Q: What does DFT-PBEsol give for Sr2RuCuSi2 (P-4m2)?
A: The softest optical mode frequency at q = 0 (negative if unstable) is 93.15 1/cm, the ab-plane electron-phonon resistivity at 300 K is 29.66 uOhm cm, the phonon resistivity ρ_ph parallel to c at T = 300 K is 43.17 uOhm cm, the electron-phonon coupling strength λ is 0.278 and the electron mean free path (EMFP) at 300 K is 7.298 nm.

Q: What does DFT-r2SCAN give for a (100) slab of forsterite (magnesium orthosilicate) (Pnma)?
A: The adsorption energy E_ads of H2O on a surface metal or metalloid cation is -1.34 eV, the adsorption energy E_ads of NH3 on a surface metal or metalloid cation is -1.42 eV and the cation-site adsorption energy of H2O relative to that of NH3 is 0.09 eV.

Q: What does r²SCAN+rVV10 with HSE06 band edges give for antisite K on the Na sublattice (K_Na) in K3Na2SnP3 (Cmce) (8d site (0.24, 0, 0))?
A: The emission linewidth at 300 K for electron capture by the +1 charge state is 0.35 eV.

Task: estimate the r²SCAN+rVV10 result for SrLaAuSe3 (P21/m).
Answer: shortest Au–Se distance 2.63 Å, shortest La–Se distance 2.98 Å and shortest Sr–Se distance 3.13 Å

Task: estimate the r²SCAN+U result for double perovskite NaHoNiWO6.
Answer: gravimetric heat capacity at constant volume (298 K) 0.367 kJ/(kg K)

Task: estimate the DD-r²SCANH result for H2TeNF5 (P21) (under 1.5 GPa).
Answer: theoretical min. direct gap 6.855 eV

Task: estimate the r²SCAN+rVV10 result for Ba2OI2 (Ibam).
Answer: convex hull distance ΔE_hull 0.0 meV/atom, cohesive energy 4.55 eV per atom, ρ_calc 5.10 g cm⁻³ and spin-orbit-corrected formation energy per atom -2.495 eV per atom

Task: estimate the r²SCAN shifted to the HSE06 gap result for ZnScInS3 (Cmcm).
Answer: long-wavelength index of refraction 2.68, high-frequency dielectric constant 7.19, 589 nm refractive index 2.93, long-wavelength Δn 0.027, birefringence at 589 nm 0.048 and optical absorption edge at 1 μm⁻¹ (direct transitions only) 2.64 eV